First-principles data

We ran WC on CuSnSb2 (I-42d) (at 1.5 GPa) and found that its volume is 28.9 Å³ per atom.
When Cu2SiS3 (Cmc21) (at 600 K) is calculated with r²SCAN, the frequency below which heat is carried (50%) is 36 cm-1 and the frequency below which heat is carried (90%) is 65 cm-1.
When LaPd4CuSn2 (R-3m) is calculated with r²SCAN, the states at the Fermi level per eV per atom of its element (La 5d) is 0.87, the states at the Fermi level per eV per atom of its element (La 4f) is 0.087, the states at the Fermi level per eV per atom of its element (Pd 4d) is 0.26, the states at the Fermi level per eV per atom of its element (Cu 3d) is 0.14, the states at the Fermi level per eV per atom of its element (Sn 5s) is 0.059 and the states at the Fermi level per eV per atom of its element (Sn 5p) is 0.61.
When a random solid solution of Ga1.25Rh0.75Se3 (Cc) is calculated with r²SCAN (remark: The cell didn't keep the structure that is given, since its atoms moved up to 0.9 Å from their sites, so its values are those of a distorted form), the mean lengths of the given structures bonds (Ga–Se) is 2.43 Å and the mean lengths of the given structures bonds (Rh–Se) is 2.41 Å.
When Cs2NaMnF6 (C2/m) is calculated with r²SCAN+U, the elastic constant (C44) is 15.0 GPa, the elastic constant (C55) is 18.5 GPa, the elastic constant (C66) is 18.3 GPa, the elastic constant (C15) is 0.8 GPa, the elastic constant (C25) is -3.1 GPa and the elastic constant (C35) is -0.7 GPa.
When K3AlBr6 (Cmc21) is calculated with r²SCAN+rVV10, the field gradient Vzz (Al) is -0.59 ×10²¹ V/m², the field gradient's asymmetry (Al) is 0.67, the quadrupole coupling size (Al) is 2.09 MHz and the highest NQR line (Al) is 0.584 MHz.
We ran r²SCAN+rVV10 with HSE06 band edges on Fm-3m VN(100) on F-43m InP(100) (remark: this method failed a lab check: a barrier's change between two metals on one substrate) and found that its electron barrier is 0.365 eV and its hole barrier is 1.02 eV.
We ran r²SCAN+rVV10 on Be2Ge2As3P (C2) and found that its bulk modulus is 82 GPa.
We ran r²SCAN on Mg2In3VS8 (R-3m) and found that its bulk over shear modulus is 2.66, its longitudinal sound speed is 5.43 km/s, its transverse sound speed is 2.72 km/s, its mean sound speed is 3.05 km/s, its Debye temperature is 325 K and its minimum lattice thermal conductivity is 0.78 W/(m K).
We ran HSE06, as a correction to r²SCAN+rVV10 on the (010) surface of YClF2 (Cmcm) and found that its surface ionisation energy by HSE06 is 9.21 eV and its surface electron affinity by HSE06 at the most stable face is 2.56 eV.
We ran r²SCAN+rVV10 on UTa2OS6Cl6 (P-1) and found that its formation energy is -1.50 eV per atom.
When V8Pt (I4/mmm) is calculated with r²SCAN, the interband ε2 (3 eV) is 25 and the interband ε2 (5 eV) is 8.8.
We ran r²SCAN with HSE06 band edges on the point defect F_{S} in CdGaAsS (R3m) (growth conditions giving the lowest defect formation energy) and found that its formation energy with Fermi level at valence band top (charge +1) is -0.05 eV, its formation energy with Fermi level at valence band top (charge 0) is 1.31 eV and its formation energy with Fermi level at valence band top (charge -1) is 2.42 eV.
When MgPt3Sn5 (C2/c) is calculated with r²SCAN, the mean Bader charge (Mg) is 1.61 e, the mean Bader charge (Pt) is -1.54 e and the mean Bader charge (Sn) is 0.60 e.
When 4H-CdBr2(0001) [4H polytype] on a rhombohedral RbHoSe2(10-14) substrate, coincidence cell 3 is calculated with r²SCAN+rVV10 with HSE06 band edges (remark: 4f levels left out), the valence offset (film less substrate) is -3.03 eV and the conduction offset (film less substrate) is -1.71 eV.
When Mg4Zn3HgAs4 (P1) is calculated with GGA-PBEsol, the formation energy is -0.27 eV per atom.
We ran r²SCAN with spin–orbit coupling on Sc2MnPd (P4/mmm) and found that its orbital moments (spins along c, Pd) is 0.000 μB and its orbital moments (spins along a, Pd) is 0.007 μB.
When the trigonal HfSe2(0001)/hexagonal CdS(11-20) interface is calculated with r²SCAN+rVV10, the work of separation is 0.25 J/m², the shortest distance across is 3.44 Å and the interface dipole is -0.26 eV.
We ran r²SCAN on IrPd4Zn5 (P4/mmm) and found that its nearest neighbours (Ir–Zn) is 2.59 Å and its nearest neighbours (Pd–Zn) is 2.61 Å.
When the 2D heterostructure Bi2Te3/In2Se3-down is calculated with r²SCAN+rVV10, the binding energy is 12.6 meV/Å², the spacing is 3.59 Å and the interface dipole is 0.000273 eV.
We ran HSEsol on the (110) surface of HfIrCoIn (F-43m) (4.5 Å film) and found that its computed band gap is 0.00 eV.
When HgGa2Cl8 (C2/m) is calculated with HSE, the computed band gap is 4.03 eV.
We ran r²SCAN+rVV10 on K4Ba8SbAs3O4 (P1) and found that its shear modulus is 20 GPa and its Young's modulus is 50 GPa.
When the point defect N_{O} in lanthanum disilicate (La2Si2O7) (P1) (site 1a: 0.56 0.63 0.11) is calculated with r²SCAN with HSE06 band edges, the transition level below conduction band (+3/+2) is 5.83 eV, the transition level above valence band (0/-1) is 2.09 eV and the transition level below conduction band (0/-1) is 4.07 eV.